Calculated properties

We ran rigid-ion Morse (force field) on tetragonal tin(IV) oxide (SnO₂) (P4₂/nmc) and found that its unit cell volume is 70.58 Å³ and its number of atoms in the cell is 6. We ran r2SCAN meta-GGA on Ru3B4 (Immm) and found that its unit cell volume (Z = 2) is 128.8 Å³. We ran LC-ωPBE on rhombohedral Sr₂ScTaO₆ (R3̄) and found that its unit cell volume (hexagonal axes) is 390.7 Å³ and its number of formula units Z is 3. When monoclinic Zn₄S₂SeTe (Pm) is calculated with r2SCAN meta-GGA, the unit cell volume (8 atoms) is 179.7 Å³ and the volume per atom is 22.46 Å³. We ran GGA-PBE on monoclinic MgCd₂Zn₂Se₅ (C2/m) and found that its unit cell volume (20 atoms) is 430.5 Å³. We ran GGA-PBEsol on orthorhombic FeRu₃Ga₁₂ (Amm2) and found that its cell volume (Z = 2) is 539.6 Å³ and its volume per atom is 16.86 Å³. We ran PBE+D3(BJ) on trigonal TiSnS₄ (P3m1) and found that its volume of the conventional unit cell is 123.8 Å³ and its number of formula units Z is 1. We ran r2SCAN meta-GGA on orthorhombic LaCoIr (Imma) and found that its cell volume is 209.1 Å³ and its number of atoms in the cell is 12. We ran r2SCAN+U on Ba2NiThO6 (Fm-3m) and found that its conventional cell volume is 575.6 Å³, its number of formula units Z is 4 and its volume per atom is 14.39 Å³. We ran PBE+D3(BJ) on monoclinic AsTaCl₈ (P2) and found that its volume of the unit cell (Z = 1) is 273.3 Å³. When monoclinic SrYAuS₃ (C2/m) is calculated with MACE-MPA-0+D3(BJ) (machine-learned potential), the unit cell volume is 535.8 Å³ and the number of formula units Z is 4. When monoclinic RuIr₃Si₈ (C2/m) is calculated with PET-OMat-S (machine-learned potential), the unit cell volume (24 atoms) is 374.6 Å³.